With DFT (r2SCAN), we obtain for half-Heusler TiRhSb [F-43m] a hole Fröhlich mass of 1.0 m0 and a Frohlich mass (electron) of 0.69 m0. Calculations on Ag2Au4Zn9 [No. 164] with DFT (r2SCAN) yield a calculated band gap of 0.00 eV. With hybrid DFT (HSE06), we obtain for a ZrAg2In(110) slab [No. 99] (9.0 Å film) a DOS within ~0.2 eV of E_F of 0.653 states/eV per atom. With DFT (r2SCAN), we obtain for Pd4Zn3Al2 [No. 12] a L* of 83, a CIELAB a* (+ red, − green) of 0.00, a b* of 24 and a CIELAB chroma of 24. With r2SCAN+rVV10, we obtain for ScGeSe3 [No. 36] a volume per atom of 23.9 Å^3/atom. With r2SCAN+rVV10, we obtain for C32H26F10N2O4 [No. 2] a volume per atom of 9.6 Å^3/atom. Calculations on Er2CuB4O10 [No. 14] with r2SCAN shifted to the HSE06 gap yield a refractive index n (λ → ∞) of 1.79, a clamped-ion dielectric permittivity ε(∞) of 3.22, an optical constant n at 589 nm of 1.81, a Δn(λ → ∞) of 0.054, a birefringence Δn at 589 nm of 0.060 and an Abbe value of 61. Calculations on Suzuki phase Na6CdCl8 with hybrid DFT (HSE06) yield a calculated band gap of 5.60 eV.